| compound | space group | case | method | result |
|---|---|---|---|---|
| Y<sub>4</sub>CaS<sub>7</sub> | Cm, #8 | at a temperature of 300 K | r²SCAN | frequency at 50% cumulative lattice thermal conductivity 65 1/cm; frequency at 90% cumulative lattice thermal conductivity 183 1/cm |
| Cr<sub>4</sub>BaS<sub>7</sub> | P2<sub>1</sub>/c, #14 | at a temperature of 300 K | r²SCAN | frequency at 50% cumulative lattice thermal conductivity 64 1/cm; frequency at 90% cumulative lattice thermal conductivity 196 1/cm |
| MoCa<sub>3</sub>N<sub>4</sub> | Pmn2<sub>1</sub>, #31 | at a temperature of 600 K | r²SCAN | frequency at 50% cumulative lattice thermal conductivity 67 1/cm; frequency at 90% cumulative lattice thermal conductivity 174 1/cm |
| stannite ZnCu<sub>2</sub>SiTe<sub>4</sub> | I-42m, #121 | at a temperature of 600 K | r²SCAN+rVV10 | frequency at 50% cumulative lattice thermal conductivity 34 1/cm; frequency at 90% cumulative lattice thermal conductivity 77 1/cm |
| In<sub>2</sub>Ca<sub>3</sub>As<sub>4</sub> | Pnnm, #58 | at a temperature of 600 K | r²SCAN+rVV10 | frequency at 50% cumulative lattice thermal conductivity 42 1/cm; frequency at 90% cumulative lattice thermal conductivity 158 1/cm |
| Zn<sub>2</sub>CaN<sub>2</sub> | P-3m1, #164 | at a temperature of 300 K | r²SCAN | frequency at 50% cumulative lattice thermal conductivity 77 1/cm; frequency at 90% cumulative lattice thermal conductivity 210 1/cm |
| VCu<sub>3</sub>O<sub>6</sub> | Cmc2<sub>1</sub>, #36 | at a temperature of 300 K | r²SCAN | frequency at 50% cumulative lattice thermal conductivity 89 1/cm |
| In<sub>3</sub>AuO<sub>6</sub> | P-1, #2 | at a temperature of 300 K | r²SCAN | frequency at 50% cumulative lattice thermal conductivity 57 1/cm; frequency at 90% cumulative lattice thermal conductivity 171 1/cm |
| Sr<sub>6</sub>YScB<sub>6</sub>O<sub>18</sub> | R-3, #148 | at a temperature of 600 K | r²SCAN | frequency at 50% cumulative lattice thermal conductivity 53 1/cm; frequency at 90% cumulative lattice thermal conductivity 250 1/cm |
| antimony trisulfide | C2/m, #12 | at a temperature of 300 K | r²SCAN+rVV10 | frequency at 50% cumulative lattice thermal conductivity 32 1/cm; frequency at 90% cumulative lattice thermal conductivity 103 1/cm |
| RuSiP<sub>3</sub>O<sub>11</sub> | R-3c, #167 | at a temperature of 300 K | r²SCAN | frequency at 50% cumulative lattice thermal conductivity 58 1/cm; frequency at 90% cumulative lattice thermal conductivity 160 1/cm |
| zircon-type scandium phosphate | I4<sub>1</sub>/amd, #141 | at a temperature of 600 K | r²SCAN | frequency at 50% cumulative lattice thermal conductivity 127 1/cm; frequency at 90% cumulative lattice thermal conductivity 347 1/cm |